Calculated properties

formula & space group & case & functional & remark & result \\
\hline
Mg3Ag4Sn2 & C2/m & - & r²SCAN & - & maximum ρλ over the transport axes 20.5 ×10⁻¹⁶ Ω m² \\
monoclinic Sr$_3$Au$_2$In$_4$ & C2/m, monoclinic & - & r²SCAN & - & stiffness coefficient c$_{11}$ 75.3 GPa; stiffness coefficient c$_{12}$ 40.8 GPa; stiffness coefficient c$_{13}$ 20.6 GPa; stiffness coefficient c$_{22}$ 83.8 GPa; stiffness coefficient c$_{23}$ 38.4 GPa; stiffness coefficient c$_{33}$ 73.4 GPa \\
RbAg2AuS2 & C2/m & C2/m order with 33% unlike pairs & HSE06 & - & average volume per atom 31.0 Å^3/atom \\
triclinic InSe$_3$ & P1, triclinic & - & r2SCAN+rVV10 & - & minimum interlayer atom–atom distance 3.28 Å \\
Ag3NSeO3 & R3c & - & r²SCAN & - & high-frequency dielectric constant ε$_∞$ (r2SCAN) 4.80 \\
orthorhombic WMo$_3$C$_4$ & Pmm2, orthorhombic & - & r2SCAN+SOC & - & formation enthalpy -0.21 eV atom⁻¹ \\
Li2PtSb & F-43m & - & rev-vdW-DF2 & - & average volume per atom 16.2 Å^3/atom \\
RuMoSi4C6 & P3m1 & - & PET-OMat-S (machine-learned potential) & without LO-TO splitting & highest Γ-point phonon frequency 798 1/cm \\
cubic SrIrF$_6$ & Fm$\bar{3}$m, cubic & - & r²SCAN & - & Ir 5d orbital occupancy per atom 6.4; mean energy of the filled iridium 5d states measured from the valence band edge -3.27 eV; F 2p orbital occupancy per atom 5.6; mean energy of the filled fluorine 2p states measured from the valence band edge -4.57 eV \\
tetragonal Ti$_4$Ru$_5$Al & P4/mmm, tetragonal & (101)-oriented surface, 11.9 Å slab & PBEsol & - & E$_{surf}$ 3.21 J/m2 \\
Mo4Ir3Pt & Cmm2 & - & PBEsol & - & average volume per atom 14.6 Å^3/atom \\
AlB2-type yttrium disilicide (10$\bar{1}$1) contact on SrMg$_2$As$_2$(0001) & - & - & r2SCAN+rVV10 with HSE06 band edges & this method failed a lab check: a barrier's change between two metals on one substrate & E$_c$ − E$_F$ at the interface 1.22 eV; E$_F$ − E$_v$ at the interface 0.63 eV \\
CmCr2B6 & Immm & - & r²SCAN & - & mean imaginary part of the interband dielectric function from 800 to 2500 nm 35 \\
rhombohedral Sc$_7$CCl$_{12}$ & R3, rhombohedral & - & r²SCAN & - & average Bader charge of Sc 1.69 e; average Bader charge of C -2.52 e; average Bader charge of Cl -0.77 e \\
TaNb3N & P2/m & - & r²SCAN & - & reflectance at 450 nm 53 %; reflectance at 550 nm 55 %; reflectance at 633 nm 58 %; reflectance at 650 nm 59 % \\
L10 MnIr & P4/mmm & - & r²SCAN & - & bulk modulus 225 GPa \\